First-principles data

amorphous Hf59La41 oxide by r2SCAN+rVV10 (remark: a learned potential made the glass) -> harmonic lattice specific heat C_V at 100 K 0.135 J/(g K), harmonic lattice specific heat C_V at 150 K 0.194 J/(g K), harmonic lattice specific heat C_V at 200 K 0.237 J/(g K), harmonic lattice specific heat C_V at 250 K 0.269 J/(g K), harmonic lattice specific heat C_V at 300 K 0.291 J/(g K), harmonic lattice specific heat C_V at 400 K 0.318 J/(g K)
non-crystalline HfO₂-Y₂O₃-Al₂O₃ (molar ratio 61.1:21.5:17.4) by r2SCAN+rVV10 (remark: a learned potential made the glass) -> harmonic lattice specific heat C_V at 100 K 0.145 J/(g K), harmonic lattice specific heat C_V at 150 K 0.220 J/(g K), harmonic lattice specific heat C_V at 200 K 0.281 J/(g K), harmonic lattice specific heat C_V at 250 K 0.327 J/(g K), harmonic lattice specific heat C_V at 300 K 0.360 J/(g K), harmonic lattice specific heat C_V at 400 K 0.404 J/(g K)
non-crystalline ZrO₂-HfO₂-La₂O₃-TiO₂ (molar ratio 31.6:30.5:13:24.9) by r2SCAN+rVV10 (remark: a learned potential made the glass) -> harmonic lattice specific heat C_V at 100 K 0.157 J/(g K), harmonic lattice specific heat C_V at 150 K 0.238 J/(g K), harmonic lattice specific heat C_V at 200 K 0.300 J/(g K), harmonic lattice specific heat C_V at 250 K 0.345 J/(g K), harmonic lattice specific heat C_V at 300 K 0.378 J/(g K), harmonic lattice specific heat C_V at 400 K 0.419 J/(g K)
amorphous La46Hf31Al23 oxide by r2SCAN+rVV10 (remark: a learned potential made the glass) -> harmonic lattice specific heat C_V at 500 K 0.393 J/(g K), harmonic lattice specific heat C_V at 600 K 0.405 J/(g K)